Ni4CuAl3 (space group P4/mmm) by r2SCAN -> formation energy -0.51 eV per atom
GeSi7 (space group P2/c), As substituting for Ge, 1 in 4 by r2SCAN -> lattice constant a 7.726 Å, lattice constant b 5.464 Å, lattice constant c 8.633 Å, mean distance from the doped site to its 4 nearest neighbours 2.430 Å, change in volume per atom -0.327 %
Nd2CdHg (space group P4/mmm), SL with (m, n) = (1, 1) by PBEsol -> volume 27.2 Å³ per atom
ZnCrSiO5 (space group P-1) by r2SCAN+U -> energy above hull 90 meV/atom, density 4.39 g/cm³
Sm2PdGa12 (space group P4/nbm) by r2SCAN -> nearest neighbours (Ga–Ga) 2.43 Å, nearest neighbours (Pd–Ga) 2.54 Å, nearest neighbours (Sm–Ga) 3.16 Å
Ba6Au3F (space group Cmc21) by r2SCAN -> resistivity times mean free path along worst axis 53.6 ×10⁻¹⁶ Ω m²
PdZn3 (space group I4/mmm) by r2SCAN -> unscreened plasma energy of free electrons 7.18 eV, least unscreened plasma energy over polarisations 5.45 eV, lowest plasmon 13.57 eV, plasmonic quality −ε1/ε2 at 633 nm 0.41, sunlight absorbed by an opaque piece 31 %, daylight through a 10 nm film 25 %
RhSbAs (space group P21/c) by r2SCAN -> density 8.40 g/cm³, energy above competing phases -25 meV/atom, cohesive energy 4.16 eV/atom [measured: density = 8.55 g/cm³ (arsenopyrite, 298 K)]